Simulation summary

Within r2SCAN+U, MnHfSnO6 (space group P42nm) (at 300 K) is found to have a κL ∥ a (within one 100 nm grain) of 8.9 W/(m·K), a lattice contribution to the thermal conductivity along b within one grain of size 100 nm of 8.9 W/(m·K) and a lattice thermal conductivity along the c axis within a single 100 nm grain of 6.6 W/(m·K).
Y₂NBr₂Cl (space group C2/m, #12) (calculated at 600 K) was studied in r2SCAN+rVV10, where its κL ∥ a (within one 100 nm grain) equals 0.60 W/(m·K), its lattice contribution to the thermal conductivity along b within one grain of size 100 nm equals 2.9 W/(m·K) and its lattice thermal conductivity along the c axis within a single 100 nm grain equals 0.96 W/(m·K).
W₃MoTe₂Se₆ (space group P-6m2, #187) (calculated at 300 K) was studied in r2SCAN+rVV10, where its κL ∥ a (within one 100 nm grain) equals 19 W/(m·K), its lattice contribution to the thermal conductivity along b within one grain of size 100 nm equals 19 W/(m·K) and its lattice thermal conductivity along the c axis within a single 100 nm grain equals 0.52 W/(m·K).
Ca₂BN₂H (space group Pnma, #62) (calculated at 300 K) was studied in DFT-r2SCAN, where its κL ∥ a (within one 100 nm grain) equals 2.4 W/(m·K), its lattice contribution to the thermal conductivity along b within one grain of size 100 nm equals 6.4 W/(m·K) and its lattice thermal conductivity along the c axis within a single 100 nm grain equals 2.2 W/(m·K).
Within r2SCAN+U, CuCoGaO4 (space group Imma) (at 600 K) is found to have a κL ∥ a (within one 100 nm grain) of 7.0 W/(m·K), a lattice contribution to the thermal conductivity along b within one grain of size 100 nm of 7.4 W/(m·K) and a lattice thermal conductivity along the c axis within a single 100 nm grain of 6.9 W/(m·K).
Within DFT-r2SCAN, zinc tantalum nitride (Zn₂TaN₃) (space group Cmc2₁, #36) (calculated at 600 K) is found to have a κL ∥ a (within one 100 nm grain) of 6.0 W/(m·K), a lattice contribution to the thermal conductivity along b within one grain of size 100 nm of 6.1 W/(m·K) and a lattice thermal conductivity along the c axis within a single 100 nm grain of 7.3 W/(m·K).
Ba2Ag(PO4)2 (space group C2/m) (at 600 K) was studied in DFT-r2SCAN, where its κL ∥ a (within one 100 nm grain) equals 1.3 W/(m·K), its lattice contribution to the thermal conductivity along b within one grain of size 100 nm equals 1.5 W/(m·K) and its lattice thermal conductivity along the c axis within a single 100 nm grain equals 1.1 W/(m·K).
SrMg₃(P₂O₇)₂ (space group P2₁/c, #14) (calculated at 600 K) was studied in DFT-r2SCAN, where its κL ∥ a (within one 100 nm grain) equals 1.9 W/(m·K), its lattice contribution to the thermal conductivity along b within one grain of size 100 nm equals 1.6 W/(m·K) and its lattice thermal conductivity along the c axis within a single 100 nm grain equals 1.9 W/(m·K).
magnesium cadmium sulfide (Mg₅CdS₆) (space group C2/m, #12) (calculated at 600 K) was studied in DFT-r2SCAN, where its κL ∥ a (within one 100 nm grain) equals 1.9 W/(m·K), its lattice contribution to the thermal conductivity along b within one grain of size 100 nm equals 1.9 W/(m·K) and its lattice thermal conductivity along the c axis within a single 100 nm grain equals 2.0 W/(m·K).
magnesium cadmium telluride (Mg₂CdTe₃) (space group Cc, #9) (calculated at 300 K) was studied in r2SCAN+rVV10, where its κL ∥ a (within one 100 nm grain) equals 2.0 W/(m·K), its lattice contribution to the thermal conductivity along b within one grain of size 100 nm equals 1.8 W/(m·K) and its lattice thermal conductivity along the c axis within a single 100 nm grain equals 2.1 W/(m·K).
Within r2SCAN+rVV10, Sr3In2As4 (space group C2/c) (at 600 K) is found to have a κL ∥ a (within one 100 nm grain) of 0.56 W/(m·K), a lattice contribution to the thermal conductivity along b within one grain of size 100 nm of 0.63 W/(m·K) and a lattice thermal conductivity along the c axis within a single 100 nm grain of 0.47 W/(m·K).
corundum-type In₂O₃ (calculated at 600 K) was studied in DFT-r2SCAN, where its κL ∥ a (within one 100 nm grain) equals 4.7 W/(m·K), its lattice contribution to the thermal conductivity along b within one grain of size 100 nm equals 4.7 W/(m·K) and its lattice thermal conductivity along the c axis within a single 100 nm grain equals 4.3 W/(m·K).
ZnNiFe4O8 (space group R3m) (at 600 K) was studied in r2SCAN+U, where its κL ∥ a (within one 100 nm grain) equals 2.7 W/(m·K), its lattice contribution to the thermal conductivity along b within one grain of size 100 nm equals 2.7 W/(m·K) and its lattice thermal conductivity along the c axis within a single 100 nm grain equals 2.1 W/(m·K).
hafnium tin oxide (HfSnO₄) (space group Cmmm, #65) (calculated at 300 K) was studied in DFT-r2SCAN, where its κL ∥ a (within one 100 nm grain) equals 14 W/(m·K), its lattice contribution to the thermal conductivity along b within one grain of size 100 nm equals 13 W/(m·K) and its lattice thermal conductivity along the c axis within a single 100 nm grain equals 26 W/(m·K).
Within DFT-r2SCAN, A-La₂O₃ (calculated at 300 K) is found to have a κL ∥ a (within one 100 nm grain) of 3.2 W/(m·K), a lattice contribution to the thermal conductivity along b within one grain of size 100 nm of 3.2 W/(m·K) and a lattice thermal conductivity along the c axis within a single 100 nm grain of 3.0 W/(m·K).
Within DFT-r2SCAN, magnesium sulfide (MgS) (space group P6₃mc, #186) (calculated at 300 K) is found to have a κL ∥ a (within one 100 nm grain) of 18 W/(m·K), a lattice contribution to the thermal conductivity along b within one grain of size 100 nm of 18 W/(m·K) and a lattice thermal conductivity along the c axis within a single 100 nm grain of 11 W/(m·K).